DFT results

r2SCAN shifted to the HSE06 gap gives TlH₂PO₃ (thallium dihydrogen phosphite) [Pna2₁] an index of refraction for a-polarized light (589 nm) of 1.78, a refractive index for 589 nm light polarised parallel to the b-axis of 1.80 and a c-axis refractive index at 589 nm of 1.78. DFT-r2SCAN predicts that Cu₂Li₁₄S₉ [P3̄] has a Cu atomic magnetic moment μ(Cu) of 0.39 μB. MACE-MPA-0 (machine-learned potential) gives Ni₂Pd₃La [P6/mmm] an atomic volume of 17.3 Å³ per atom. MACE-MPA-0 (machine-learned potential) gives K2CaCd2Te4 [C2/m] a wavenumber of the lowest-lying optical phonon at the Brillouin zone centre (negative if imaginary) of 37.84 cm^-1. DFT-HSE06 gives BaSrCrTaO6 [F-43m] (at 2 GPa) (remark: not the ground state) an a of 7.934 angstrom, a density ρ of 7.365 g/cc, an average distance from each atom to its closest neighbor of 2.144 angstrom, a d_min(O–first shell) of 1.978 angstrom, a maximum distance from O to its first-shell neighbors of 1.989 angstrom and a volume strain ε_V of -1.079 %. r2SCAN + spin-orbit coupling gives holes in CsBaPS4 [Pnma] a thermoelectric power at 600 K and a carrier density of 1e+18 cm⁻³ of 682 uV/K, a thermoelectric power at 600 K and a carrier density of 1e+19 cm⁻³ of 484 uV/K, a thermoelectric power at 600 K and a carrier density of 1e+20 cm⁻³ of 285 uV/K and a thermoelectric power at 600 K and a carrier density of 1e+21 cm⁻³ of 95 uV/K. r2SCAN+rVV10 gives the (201) surface of Tm2Hg [Pnma] an E_vac − E_F of 3.43 eV. DFT-r2SCAN gives ordered AlP₀.₈Sb₀.₂ [I4̄m2] a formation energy of -0.61 eV atom⁻¹. DFT-r2SCAN gives SnNi₂Pr₂ [Immm] a smallest nickel–nickel separation d_min of 2.41 angstrom, a nearest-neighbour Ni–Sn distance of 2.74 angstrom and a nearest-neighbour Pr–Ni distance of 3.05 angstrom. a fit to the RPA's screening (on r2SCAN's bands) gives Bi₂GeTe₄ [R3̄m] an inverse range of the dielectric screening of 1.16 Å⁻¹. DFT-r2SCAN predicts that Sn₂GaY₃ [Pnma] has a gallium electric field gradient (V_zz) of -6.32 ×10²¹ V/m², an asymmetry parameter of the electric field gradient at Ga of 0.41, a Ga NQCC (absolute value) of 26.1 MHz and a highest nuclear quadrupole resonance frequency of gallium of 13.4 MHz. DFT-r2SCAN gives SrBi2Nb2O9 [Cmc21] a conduction-band effective mass along c of 0.54 m_e and an electron effective mass m_e* along the b direction of 0.83 m_e. r2SCAN+rVV10 with HSE06 band edges predicts that a Co_{Cu} center in Ga₃Cu₃Te₄Se₂ [C2] (Wyckoff site 4c, atomic coordinates 0.13, 0.51, 0.38) (remark: further charges may be stable) has a free-to-bound emission linewidth at 300 K (electron capture in charge state +1) of 0.20 eV. DFT-HSE06 predicts that Nb on Ga's site in amorphous Ga2O3 (mean over sites) (remark: this method missed its lab check; a learned potential made the glass; only 2 of 6 sites gave a value) has an ε_vert(-1→0) − E_VBM of 3.02 eV and a vertical trap depth below the conduction band edge for q = -1 → 0 of 0.76 eV. DFT-r2SCAN gives Mg₂₃Th₆ [Fm3̄m] (remark: metallic, and in good metals electrons carry most of the heat) a Pugh's ductility index (B/G) of 1.59, a P-wave velocity V_P of 4.38 km/s, a transverse wave speed c_T of 2.56 km/s, a mean acoustic wave velocity of 2.84 km/s, a Debye temperature θ_D of 289 K and a minimum phonon thermal conductivity of 0.62 W/(m·K). DFT-HSE06 gives Np₃DyCs₂O₁₂ [R3̄m] (remark: 4f levels left out) a computed bandgap E_g for a single spin orientation of 3.44 eV.